Boltzmann equation in PET-MAD, on a structure that the potential relaxed and DFT didn't predicts that BeAl2Te4 in Amm2 (temperature: 300) has an average lattice thermal conductivity at 300 K from the Boltzmann transport equation with a machine-learned potential of 4.32 W m⁻¹ K⁻¹, a largest principal value of the lattice thermal conductivity tensor at 300 K (machine learning interatomic potential, phonon BTE) of 7.32 W m⁻¹ K⁻¹, a smallest principal value of the MLIP-based BTE lattice thermal conductivity tensor at 300 K of 2.23 W m⁻¹ K⁻¹, a ratio of κ<sub>L</sub> along the most conductive direction to that along the least conductive at 300 K (Boltzmann transport, ML interatomic potential) of 3.29, an isotopically pure mean κ<sub>L</sub> at 300 K (MLIP, BTE) of 4.49 W m⁻¹ K⁻¹ and a mean ratio of phonon linewidth to phonon frequency at 300 K from the Boltzmann equation with MLIP force constants of 1.30 %.
DFT-PBEsol predicts that LiAgTe in F-43m has a formation energy from the elements of -0.54 eV/atom.
r2SCAN+U predicts that KCuH2Se2O6Cl in P2/c, No. 13 has a Cu quadrupolar coupling constant C<sub>Q</sub> (absolute value) of 94.9 MHz, a highest ν<sub>NQR</sub>(Cu) of 50.2 MHz, a V<sub>zz</sub>(H) of 2.70 ×10²¹ V/m², an EFG asymmetry (H) of 0.14, a H quadrupolar coupling constant C<sub>Q</sub> (absolute value) of 0.186 MHz and a highest ν<sub>NQR</sub>(H) of 0.146 MHz.
r2SCAN+rVV10 gives C15H10O3 in Cc a closest H–O contact distance of 1.01 Å, a closest C–H contact distance of 1.08 Å, a closest C–O contact distance of 1.25 Å and a NN C–C separation of 1.36 Å.
DFT (r2SCAN) gives monoclinic CuF<sub>6</sub>Pt in Cc, no. 9 a mean onsite force constant of the copper atoms of 201 N/m, a mean onsite force constant of the platinum atoms of 797 N/m and a mean onsite force constant of the fluorine atoms of 158 N/m.
hybrid DFT (HSE06) predicts that the point defect C<sub>O</sub> in amorphous Al<sub>2</sub>O<sub>3</sub> (arithmetic mean over sites) (remark: this method missed its lab check; a learned potential made the glass; often inside a band) has a vertical charge transition level above the VBM, charge +1 to 0 of 5.61 eV, a vertical trap depth below the conduction band edge for q = +1 → 0 of -0.15 eV, a vertical charge transition level above the VBM, charge 0 to +1 of 0.24 eV, a vertical trap depth below the conduction band edge for q = 0 → +1 of 5.22 eV, a vertical charge transition level above the VBM, charge -1 to -2 of 5.90 eV and a vertical trap depth below the conduction band edge for q = -1 → -2 of -0.44 eV.
DFT (r2SCAN) gives VMo5 in Cmmm an ε″ (interband, 3 eV) of 23 and an ε″ (interband, 5 eV) of 17.
r2SCAN+U predicts that orthorhombic CaCuO<sub>2</sub> in Pnma, no. 62 has a Cu quadrupolar coupling constant C<sub>Q</sub> (absolute value) of 72.2 MHz and a highest ν<sub>NQR</sub>(Cu) of 39.7 MHz.
DFT (r2SCAN) gives a film of LaZn<sub>4</sub> on β-Ga<sub>2</sub>O<sub>3</sub>(100) an interfacial energy per unit area (γ<sub>int</sub>) of -1.82 J/m^2.
DFT (r2SCAN) predicts that orthorhombic Ga<sub>3</sub>Ir<sub>2</sub>Ru in Cmmm, no. 65 has a density of states at the Fermi energy of 0.19 per eV per atom.
HSE06 with r2SCAN's spin-orbit shift predicts that WSeS/MoSe<sub>2</sub> bilayer has a calculated band gap of MoSe<sub>2</sub> of 1.795 eV and a calculated band gap of WSeS of 1.904 eV.
DFT (r2SCAN) predicts that monoclinic Si<sub>3</sub>Sn<sub>2</sub> in C2/m, no. 12 has a lowest zone-center optical phonon frequency (negative if imaginary) of 64.99 cm^-1, a Tr(κ<sub>L</sub>)/3 at 300 K of 25.03 W m⁻¹ K⁻¹ and an isotopically pure lattice thermal conductivity κ<sub>pure</sub> at 300 K, averaged over x, y and z of 26.70 W m⁻¹ K⁻¹.
DFT (r2SCAN) predicts that rhombohedral SSeZn<sub>2</sub> in R3m, no. 160 has a Fröhlich coupling constant α for electrons of 0.466, an electron polaron stabilization energy of 17 meV, an effective mass of the electron polaron of 0.18 m_e, a hole Fröhlich coupling constant of 0.902, an E<sub>b</sub> (hole polaron) of 33 meV and a polaron effective mass m<sub>p</sub>* (holes) of 0.70 m_e.
DFT (r2SCAN) gives orthorhombic CSc<sub>3</sub>Zn in Imma, no. 74 an atomic volume of 17.9 Å3/atom.
DFT (r2SCAN) gives the dilute point defect N<sub>Se</sub> in stannite Cu<sub>2</sub>HgSe<sub>4</sub>Sn in I-42m, no. 121 a solution energy E<sub>sol</sub> at solute saturation of 1.98 eV and a ΔV of -27.4 Å³ per solute atom.
DFT-PBEsol gives orthorhombic C<sub>4</sub>OSn<sub>5</sub> in Immm, no. 71 (biaxial ε<sub>∥</sub> = -3%, (001) plane) a DOS within ~0.2 eV of E<sub>F</sub> of 0.134 states/eV per atom, a total energy per atom referenced to zero strain of 25.34 meV/atom and an average of the two in-plane principal stresses (tension taken as positive) of -10.16 GPa.
r2SCAN+rVV10 gives a monoclinic AlGaSe<sub>3</sub>(101) slab in Cc, no. 9 a specific surface energy of 0.55 J/m^2.
DFT (r2SCAN) predicts that orthorhombic AgBa in Pnma, no. 62 has an ε″ (interband, 3 eV) of 5.1 and an ε″ (interband, 5 eV) of 2.9.
B3PW91 gives CsNaLiSb in R3m a calculated energy gap of 1.15 eV.
DFT (r2SCAN) predicts that tetragonal AgCa<sub>12</sub>Sr<sub>3</sub> in P4/mmm, no. 123 has a magnetization of 0.021 T and a spin polarization at E<sub>F</sub> of -9 %.
DFT (r2SCAN) gives orthorhombic LaMg<sub>4</sub>Ru in Pmma, no. 51 a real part of the dielectric function at 633 nm of -4.4 and an imaginary part of the relative permittivity at 633 nm of 16.
DFT (r2SCAN) predicts that Fe2Pd6Ge in Fmmm has an atomic volume of 14.5 Å3/atom.
DFT (r2SCAN) gives monoclinic CaMn<sub>3</sub>P<sub>2</sub> in C2/m, no. 12 an elastic constant C<sub>11</sub> of 125 GPa, an elastic constant C<sub>12</sub> of 30.4 GPa, an elastic constant C<sub>13</sub> of 27.0 GPa, an elastic constant C<sub>22</sub> of 133 GPa, an elastic constant C<sub>23</sub> of 37.8 GPa and an elastic constant C<sub>33</sub> of 91.9 GPa.
r2SCAN + SOC predicts that electron transport in CGaSm3 in Pm-3m, No. 221 (remark: The undoped crystal's own electrons and holes change the coefficient by 10 μV/K or more up to 10²¹ per cm³ at 300 K, up to 10²¹ at 600 K and up to 10²¹ at 900 K, and the second set's often at heavier doping and lower temperature too. Those values, of which some even have their sign reversed, hang on the overlap, and on giving electrons and holes the same relaxation time. r2SCAN can close a real gap) has a Seebeck coefficient at 300 K and a carrier concentration of 1e+18 cm⁻³ of 22 μV/K, a Seebeck coefficient at 300 K and a carrier concentration of 1e+19 cm⁻³ of 21 μV/K, a Seebeck coefficient at 300 K and a carrier concentration of 1e+20 cm⁻³ of 11 μV/K and a Seebeck coefficient at 300 K and a carrier concentration of 1e+21 cm⁻³ of -46 μV/K.
r2SCAN+rVV10 with HSE06 band edges predicts that the P4<sub>1</sub>2<sub>1</sub>2 MgAs<sub>4</sub>(101)/Fd-3m Ge(100) heterojunction, coincidence cell 2 has a valence band step from Ge to MgAs<sub>4</sub> of -0.906 eV and a conduction band step from Ge to MgAs<sub>4</sub> of -0.174 eV.
r2SCAN+rVV10 gives triclinic C<sub>10</sub>H<sub>8</sub>N<sub>8</sub> in P-1, no. 2 a distance to the convex hull of 288 meV/atom, an atomization energy per atom of 5.05 eV/atom and a ρ<sub>calc</sub> of 1.67 g/cm3.
DFT (r2SCAN) predicts that orthorhombic BaCa<sub>2</sub>Zn<sub>2</sub> in Cmmm, no. 65 has an atomic volume of 33.6 Å3/atom.
DFT (r2SCAN) predicts that tetragonal PdPt<sub>3</sub>Sc<sub>2</sub>Si<sub>4</sub> in P-4m2, no. 115 has an ε″ (interband, 0.5 eV) of 52, an ε″ (interband, 0.75 eV) of 21, an ε″ (interband, 1 eV) of 17, an ε″ (interband, 1.25 eV) of 19, an ε″ (interband, 1.5 eV) of 18 and an ε″ (interband, 2 eV) of 13.
PET-MAD-S 1.6 (machine-learned potential) gives rhombohedral BeCs<sub>2</sub>K<sub>2</sub>Sb<sub>2</sub> in R-3m, no. 166 a lowest zone-center optical phonon frequency (negative if imaginary) of 22.89 cm^-1, a Tr(κ<sub>L</sub>)/3 at 300 K of 0.580 W m⁻¹ K⁻¹, a phonon thermal conductivity perpendicular to the c-axis at 300 K of 0.626 W m⁻¹ K⁻¹, a c-axis lattice thermal conductivity at 300 K of 0.488 W m⁻¹ K⁻¹ and an isotopically pure lattice thermal conductivity κ<sub>pure</sub> at 300 K, averaged over x, y and z of 0.581 W m⁻¹ K⁻¹.
r2SCAN+SOC gives a tetragonal GaIn<sub>2</sub>PSb<sub>2</sub>(100) slab in I-4m2, no. 119 (4.4 Å slab) a surface electron affinity (EA) of 3.86 eV.
DFT (r2SCAN) predicts that F on S's site next to Ta on Mo's site in 2H-MoS2 in P63/mmc has an E(0/-1) - E<sub>VBM</sub> of 0.88 eV.
DFT (r2SCAN) gives hexagonal Ga<sub>5</sub>HO<sub>8</sub> in P6<sub>3</sub>mc, no. 186 (at T = 300 K) a median mean free path Λ of thermal energy carriers of 41 nm, a thermal-conductivity-weighted median phonon group velocity of 3.9 km s⁻¹ and a median relaxation time of heat-carrying phonons of 8.5 ps.